{"compound": "Ba3Bi2PuO9", "space_group": "P-3m1", "method": "r2SCAN", "total magnetic moment per atom [μB/atom]": 0.0}
{"compound": "TiTaSi2", "space_group": "P21/m", "method": "PBEsol", "total magnetic moment per atom [μB/atom]": 0.0}
{"compound": "Pb4Te2SeS", "space_group": "R-3m", "method": "r2SCAN+rVV10", "total magnetic moment per atom [μB/atom]": 0.0}
{"compound": "Mg2TaN3", "space_group": "Cmc2_1, no. 36", "method": "HSE06", "total magnetic moment per atom [μB/atom]": 0.0}
{"compound": "CsAcW2O7", "space_group": "P4/mmm, no. 123", "method": "r2SCAN+U", "total magnetic moment per atom [μB/atom]": 0.0}
{"compound": "Y4ZrZn5", "space_group": "P4/mmm", "method": "r2SCAN", "total magnetic moment per atom [μB/atom]": 0.0}
{"compound": "Sc4Ge3", "space_group": "I-43d", "method": "r2SCAN", "total magnetic moment per atom [μB/atom]": 0.0}
{"compound": "NbS2Cl2", "space_group": "C2/m, no. 12", "method": "r2SCAN+rVV10", "total magnetic moment per atom [μB/atom]": 0.0}
{"compound": "TiIrSi", "space_group": "Pnma", "method": "r2SCAN", "total magnetic moment per atom [μB/atom]": 0.0}
{"compound": "PtNi3", "space_group": "R-3m, no. 166", "system": "(10-10) facet, 4.5 Å slab", "method": "LDA", "total magnetic moment per atom [μB/atom]": 0.6}
{"compound": "LaCuF5", "space_group": "C2/c, no. 15", "method": "r2SCAN", "total magnetic moment per atom [μB/atom]": 0.0}
{"compound": "La6GdSe8", "space_group": "Fm-3m", "method": "PBEsol+SOC", "total magnetic moment per atom [μB/atom]": 0.4}